DFT results

- mercury(I) oxide (No. 152): r²SCAN+D4 net magnetization 0.00 Bohr magnetons per atom
- SbS2 (No. 12): PET-OMat-S+D3(BJ) (machine-learned potential) (remark: without LO-TO splitting) ω_max(Γ) 471 cm-1
- SrCaZn2Si2 (No. 164): PBEsol volume 21.7 Å^3/atom
- Sr2P2S6 (No. 14): r2SCAN Raman shift of the strongest line 384 cm-1, percent of the area under the Raman spectrum due to the strongest band 32, differential Raman cross section per unit volume of the strongest line 760 ×10⁻⁹ per cm per sr, total Raman efficiency S_tot 2400 ×10⁻⁹ per cm per sr, ⟨ε∞⟩ 4.54